| Compound | Symmetry | System | Method | Remark | Result |
|---|---|---|---|---|---|
| LiIrSe2 | P-3m1 | temperature: 300 | self-consistent phonons (a learned potential corrected by r²SCAN+rVV10, on DFT's structure as the potential relaxed it when warm) | - | lowest static frequency in the superlattice at 300 K by SCPH in a potential corrected to r2SCAN 36 cm⁻¹; static frequency of the softest mode that doubles the cell at 300 K by SCPH in a potential corrected to r2SCAN 36 cm⁻¹; static frequency of the lowest optical mode at Γ at 300 K by SCPH in a potential corrected to r2SCAN 184 cm⁻¹; static frequency of the lowest optical mode at Γ, if it's polar, at 300 K by SCPH in a potential corrected to r2SCAN 184 cm⁻¹; anharmonicity σ at 300 K by SCPH in a potential corrected to r2SCAN+rVV10 0.19; volume at 300 K by SCPH in a potential corrected to r2SCAN 18.11 Å³ per atom |
| β-Si<sub>3</sub>N<sub>4</sub> | - | Ga<sub>i</sub> migration, +1 charge state | RPA+ on HSE06's orbitals | In this method r2SCAN's two structures are level within 0.03 eV, so they probably aren't its own minimum and saddle, and its own barrier may be higher; this method missed its lab check | migration barrier (along [0 0 1]) 0.03 eV |